Computed values

According to r2SCAN, cubic bismuth palladium fluoride (BiPdF6) in #225 has a unit cell volume (32 atoms) of 612.8 Å³.